[DFT (r2SCAN)] Al₅CuSe₈ (#111), at a temperature of 600 K: frequency at 50% cumulative lattice thermal conductivity = 36 cm⁻¹, frequency at 90% cumulative lattice thermal conductivity = 100 cm⁻¹
[DFT (r2SCAN)] Cr₄GaCuSe₈ (#216), at a temperature of 300 K: frequency at 50% cumulative lattice thermal conductivity = 48 cm⁻¹, frequency at 90% cumulative lattice thermal conductivity = 108 cm⁻¹
[DFT (r2SCAN)] Y₂Sr₃Ge₃O₁₂ (#230), at a temperature of 600 K: frequency at 50% cumulative lattice thermal conductivity = 52 cm⁻¹, frequency at 90% cumulative lattice thermal conductivity = 159 cm⁻¹
[r²SCAN+rVV10] GdTlSe₂ (#166), at a temperature of 600 K: frequency at 50% cumulative lattice thermal conductivity = 37 cm⁻¹, frequency at 90% cumulative lattice thermal conductivity = 142 cm⁻¹
[DFT (r2SCAN)] Ta₂SnO₆ (#15), at a temperature of 300 K: frequency at 50% cumulative lattice thermal conductivity = 51 cm⁻¹, frequency at 90% cumulative lattice thermal conductivity = 289 cm⁻¹
[r²SCAN+U] VHfSi₂O₇ (#5), at a temperature of 600 K: frequency at 50% cumulative lattice thermal conductivity = 63 cm⁻¹, frequency at 90% cumulative lattice thermal conductivity = 250 cm⁻¹
[DFT (r2SCAN)] SrMg₂As₂O₈ (#2), at a temperature of 600 K: frequency at 50% cumulative lattice thermal conductivity = 58 cm⁻¹, frequency at 90% cumulative lattice thermal conductivity = 177 cm⁻¹
[DFT (r2SCAN)] Sc₃YO₆ (#11), at a temperature of 600 K: frequency at 50% cumulative lattice thermal conductivity = 94 cm⁻¹, frequency at 90% cumulative lattice thermal conductivity = 283 cm⁻¹
[DFT (r2SCAN)] NaSr3TaO6 (R-3c), at 300 K: frequency at 50% cumulative lattice thermal conductivity = 58 cm⁻¹, frequency at 90% cumulative lattice thermal conductivity = 153 cm⁻¹
[DFT (r2SCAN)] ThPr₂S₅ (#62), at a temperature of 600 K: frequency at 50% cumulative lattice thermal conductivity = 40 cm⁻¹, frequency at 90% cumulative lattice thermal conductivity = 100 cm⁻¹
[r²SCAN+U] CrAuF₆ (#148), at a temperature of 300 K: frequency at 50% cumulative lattice thermal conductivity = 46 cm⁻¹, frequency at 90% cumulative lattice thermal conductivity = 89 cm⁻¹
[r²SCAN+rVV10] CrCu₂S₄ (#111), at a temperature of 600 K: frequency at 50% cumulative lattice thermal conductivity = 49 cm⁻¹, frequency at 90% cumulative lattice thermal conductivity = 139 cm⁻¹
[DFT (r2SCAN)] CsBe₄B₃O₉ (#62), at a temperature of 300 K: frequency at 50% cumulative lattice thermal conductivity = 100 cm⁻¹, frequency at 90% cumulative lattice thermal conductivity = 426 cm⁻¹
[r²SCAN+rVV10] AuFrSiS₃ (#12), at a temperature of 600 K: frequency at 50% cumulative lattice thermal conductivity = 24 cm⁻¹, frequency at 90% cumulative lattice thermal conductivity = 277 cm⁻¹
[DFT (r2SCAN)] Mg₂BN₂Br (#15), at a temperature of 300 K: frequency at 50% cumulative lattice thermal conductivity = 85 cm⁻¹, frequency at 90% cumulative lattice thermal conductivity = 318 cm⁻¹
[DFT (r2SCAN)] La₂NSeF (#12), at a temperature of 300 K: frequency at 50% cumulative lattice thermal conductivity = 48 cm⁻¹, frequency at 90% cumulative lattice thermal conductivity = 146 cm⁻¹
[DFT (r2SCAN)] PbSb2O6 (P-31m), at 300 K: frequency at 50% cumulative lattice thermal conductivity = 96 cm⁻¹, frequency at 90% cumulative lattice thermal conductivity = 301 cm⁻¹
[r²SCAN+U] FeV2O6 (C2/m), at 600 K: frequency at 50% cumulative lattice thermal conductivity = 116 cm⁻¹, frequency at 90% cumulative lattice thermal conductivity = 671 cm⁻¹
[r²SCAN+rVV10] MnSrGe (#129), at a temperature of 300 K: frequency at 50% cumulative lattice thermal conductivity = 73 cm⁻¹, frequency at 90% cumulative lattice thermal conductivity = 134 cm⁻¹
[DFT (r2SCAN)] Zn₂CuBa₂P₃ (#194), at a temperature of 300 K: frequency at 50% cumulative lattice thermal conductivity = 55 cm⁻¹, frequency at 90% cumulative lattice thermal conductivity = 102 cm⁻¹
[DFT (r2SCAN)] Zn₃Zr₃N (#227), at a temperature of 300 K: frequency at 50% cumulative lattice thermal conductivity = 63 cm⁻¹, frequency at 90% cumulative lattice thermal conductivity = 142 cm⁻¹
[DFT (r2SCAN)] InMnY₃S₇ (#173), at a temperature of 300 K: frequency at 50% cumulative lattice thermal conductivity = 37 cm⁻¹, frequency at 90% cumulative lattice thermal conductivity = 110 cm⁻¹
[r²SCAN+rVV10] wurtzite InP (P63mc), at 300 K: frequency at 50% cumulative lattice thermal conductivity = 49 cm⁻¹, frequency at 90% cumulative lattice thermal conductivity = 93 cm⁻¹
[r²SCAN+U] Fe₈MnZn₃O₁₆ (#115), at a temperature of 600 K: frequency at 50% cumulative lattice thermal conductivity = 64 cm⁻¹, frequency at 90% cumulative lattice thermal conductivity = 126 cm⁻¹